Calculated properties

formula & space group & method & cell volume V (2 atoms) [Å³] \\
\hline
CsCl-type CsAu & Pm-3m & PBE+D3(BJ) & 75.92 \\